the neodymium rhodium silicide Nd₂RhSi₃ [P6/mmm, No. 191] was studied in DFT-r2SCAN, where its absorption of a small sphere in water (400 to 700 nm) equals 15 μm²/μm³ and its absorption of a small sphere in water (700 to 1350 nm) equals 6.5 μm²/μm³. the hafnium niobium germanide HfNb₂Ge₂ [P4/mbm, No. 127] was studied in DFT-r2SCAN, where its absorption of a small sphere in water (400 to 700 nm) equals 13 μm²/μm³ and its absorption of a small sphere in water (700 to 1350 nm) equals 4.5 μm²/μm³. the Sr-Au-Al compound Sr₂Au₃Al₆ [P-62m, No. 189] was studied in DFT-r2SCAN, where its absorption of a small sphere in water (400 to 700 nm) equals 19 μm²/μm³ and its absorption of a small sphere in water (700 to 1350 nm) equals 4.2 μm²/μm³. Within DFT-r2SCAN, the Zr-In compound Zr₃In [I4/mmm, No. 139] is found to have an absorption of a small sphere in water (400 to 700 nm) of 14 μm²/μm³ and an absorption of a small sphere in water (700 to 1350 nm) of 5.1 μm²/μm³.